* Ba3Fe2HfO8 (P-3m1, trigonal): r²SCAN+U energy separation to the next valence band of the same spin 0.00 eV
* Sn2Ta2O7 (C2/m, monoclinic), (001)-plane biaxial strain: +3%, cell clamped out of plane: DFT (r2SCAN) reciprocal of the direction-averaged inverse hole effective mass 0.984 m_e, elastic strain energy 15.83 meV atom⁻¹, average in-plane normal stress (+ tensile, − compressive) 5.921 GPa
* LiBe4P3 (I-4m2, tetragonal): DFT (r2SCAN) density 1.97 g/cm³, ΔE vs. competing phases 26 meV atom⁻¹, cohesive energy of the solid 3.80 eV atom⁻¹
* LiTl2AgSe2 (Ibam): r²SCAN+rVV10 distance to the convex hull 15 meV atom⁻¹, cohesive energy of the solid 3.08 eV atom⁻¹, density 7.77 g/cm³, E_form (SOC) -0.555 eV atom⁻¹